SrMg3Zn2 (P6/mmm) by r2SCAN meta-GGA → shear modulus μ 23.8 GPa, Young's modulus of elasticity 59.6 GPa, ν 0.25, ρ_calc 3.42 g/cm^3, hydrostatic bulk modulus 39.9 GPa, universal anisotropic index 0.34
SnSeS (C2/m) by r2SCAN+rVV10 → shear modulus μ 19.8 GPa, Young's modulus of elasticity 49.3 GPa, ν 0.25, ρ_calc 5.07 g/cm^3, hydrostatic bulk modulus 23.6 GPa, universal anisotropic index 6.1